DFT results

Calculations on CuSnTeO6 in C2/c with r2SCAN meta-GGA yield an unsigned on-site spin magnetic moment (Cu, w/ SOC) of 0.71 μB.

Calculations on a Mg atom occupying a Cu lattice site in TiCu2Rb2S4 in P42/mcm (in the growth that favours it most) with r²SCAN with HSE06 band edges (remark: further charges may be stable) yield a midgap formation energy of 0.78 eV.